Computed values

Formula, Symmetry, System, measured, Functional, Remark, Result
BaPdIn, C2/m, "(010)-oriented surface, film thickness 4.7 Å", -, HSE, -, density of states within about 0.2 eV of the Fermi level 0.432 states/eV per atom
PdCu2Al, F-43m, "(110)-oriented surface, film thickness 4.2 Å", -, vdW-DF-cx, -, density of states within about 0.2 eV of the Fermi level 0.376 states/eV per atom
BaLaFeTaO6, I-4, uniaxial strain ε = -2.4% along [100], -, DFT-LDA, -, density of states within about 0.2 eV of the Fermi level 0.401 states/eV per atom; spin polarisation near the Fermi level -100 %; largest spin moment on one atom 3.461 μB
SnSbSe2, P21/m, -, -, DFT-LDA, -, density of states within about 0.2 eV of the Fermi level 0.194 states/eV per atom
Ag3Zn3Ga2, C2/m, "(010)-oriented surface, film thickness 6.8 Å", -, GGA-PBEsol, -, density of states within about 0.2 eV of the Fermi level 0.274 states/eV per atom
Co2CuAl, P4/mmm, -, -, r²SCAN, -, density of states within about 0.2 eV of the Fermi level 0.728 states/eV per atom; mean Fermi velocity 2.999 10⁵ m/s; spin polarisation near the Fermi level -64.49 %; largest spin moment on one atom 1.385 μB
Ti2Ni, I4/mmm, "+2.4% biaxial strain parallel to (001), zero out-of-plane strain", -, r2SCAN+rVV10, -, "density of states within about 0.2 eV of the Fermi level 0.722 states/eV per atom; mean Fermi velocity 3.657 10⁵ m/s; energy relative to the unstrained cell 17.28 meV/atom; mean in-plane stress, positive in tension 7.707 GPa"
ordered Ta0.5Nb0.5, Pmm2, -, -, BEEF-vdW, -, density of states within about 0.2 eV of the Fermi level 1.493 states/eV per atom
In2AgSn2, P-3m1, -, -, AM05, -, density of states within about 0.2 eV of the Fermi level 0.389 states/eV per atom
2H-TaS2, P63/mmc, "+3% uniaxial strain along [1-100], other dimensions held", -, DFT-LDA, -, density of states within about 0.2 eV of the Fermi level 0.834 states/eV per atom
NbMo5, Cmmm, -, -, r2SCAN+SOC, -, density of states within about 0.2 eV of the Fermi level 0.490 states/eV per atom
VFe, P21/m, -, "VFe (Pm-3m): ordered moment = 0.91 μB (for Fe, ordered alloy, average Fe moment)", r2SCAN+SOC, not the ground state; doubtful, "density of states within about 0.2 eV of the Fermi level 0.807 states/eV per atom; largest spin moment on one atom 2.383 μB; largest orbital moment on one atom, in size 0.042 μB"